First-principles data

At the r2SCAN meta-GGA level, CrB-type niobium monoboride (Cmcm) (+3% biaxial strain in the (010) plane) shows a d_max from Nb to its first coordination shell of 2.549 Å and a perpendicular strain ε⊥ along the (010) normal of -1.231 %.
At the r2SCAN meta-GGA level, orthorhombic MoTa2W6Nb3 (Immm) (at 1.5 GPa) shows a d_max from Nb to its first coordination shell of 3.233 Å and a volume strain εV of -0.568 %.